First-principles data

Zn2MoO4(TeO3) in P21 | hybrid DFT (HSE06) | ion-clamped dielectric constant 3.60 | refr. index 1.90 | birefringence Δn 0.063 | below-gap reflectance 0.096 | electronic polarisability 17.3 Å³ per formula unit
PdB2O4 in I-42d, free holes | HSE06 with spin–orbit coupling | maximum power factor divided by relaxation time at 300 K 8.4 ×10¹⁰ W/(m K² s) | maximum power factor divided by relaxation time at 600 K 10 ×10¹⁰ W/(m K² s) | maximum power factor divided by relaxation time at 900 K 10 ×10¹⁰ W/(m K² s)
CsFeS2O8 in P-3 | DFT (PBEsol) (remark: not the ground state) | maximum local spin moment 3.952 Bohr magnetons
SrCa2Au3(110) in P4/mmm, slab thickness = 5.1 Å | DFT (PBEsol) (remark: doubtful) | N(E) within ~0.2 eV of E_F 0.768 states/eV per atom
KLiRbIrH6 in F-43m | DFT (PBEsol) | formation enthalpy -0.30 eV/atom
Fe2V(PO4)3 in C2/c | r2SCAN+U | E(VB) − E(VB−1) in the spin channel of the valence-band maximum 0.16 eV
GaAl2Sb3 in Cc | r2SCAN and r2SCAN+rVV10 | maximum Pockels coefficient r_max 3.14 pm/V | maximum n³r 122 pm/V | largest electro-optic n³r normalised to the permittivity along the field 9.56 pm/V
Y6Ni2N in P21/c | DFT (r2SCAN) | net spin moment 0.00 μB/atom
Ta3W13 in Amm2 | DFT (PBEsol) | mean atomic volume 16.0 Å³/atom
Hf3SnO8 in P2, hydrogen interstitial (H_i), in the growth regime where the defect forms most readily | r2SCAN with HSE06 band edges (remark: further charges may be stable) | E_f(q = +1, E_F = E_VBM) -2.34 eV | E_f(q = -1, E_F = E_VBM) 6.92 eV
Co4CuAl5 in P4/mmm | DFT (r2SCAN) | bulk modulus B 169 GPa
CaMgBi2(001) in P4/nmm | RPBE | DFT (RPBE) adsorption energy for H* -0.80 eV
PtF4 in Cmce | r2SCAN+rVV10 | mean Pt Bader volume 12.0 Å^3 | mean F Bader volume 11.6 Å^3
Sn2GeSi in R3m, -1.5% biaxial strain parallel to (0001) | TASK | calculated minimum vertical band gap 0.595 eV
Ba3Sr2Ca8 in C2/m | DFT (r2SCAN) | V_zz at the Sr nucleus -1.51 ×10²¹ V/m² | EFG asymmetry parameter η at the Sr site 0.47 | absolute value of the nuclear quadrupole coupling constant of strontium 11.1 MHz | highest Sr NQR frequency 1.82 MHz
ZrNi2Ir in Pmmn | DFT (r2SCAN) | partial DOS of Zr 4d states at E_F per eV and Zr atom 0.29 | partial DOS of Ni 3d states at E_F per eV and Ni atom 0.73 | partial DOS of Ir 5d states at E_F per eV and Ir atom 0.59